compound  space group  method  result
barium plutonium americium oxide Ba2PuAmO6  Fm-3m  r²SCAN  energy above hull 42 meV/atom; cohesive energy 5.83 eV/atom; density 8.40 g/cm³; formation energy with spin-orbit coupling -3.227 eV/atom
palladium selenide Pd3Se2  R32  r²SCAN  interband ε2 (0.5 eV) 23; interband ε2 (0.75 eV) 44; interband ε2 (1 eV) 56; interband ε2 (1.25 eV) 36; interband ε2 (1.5 eV) 21; interband ε2 (2 eV) 17